{"formula": "silicon (Si)", "sg": "C2/m", "case": "ε_biax = +3.6% in the (010) plane", "xc": "HSE", "largest Si–ligand distance in the first coordination shell [Å]": 2.497, "out-of-plane strain normal to (010) [%]": -1.387}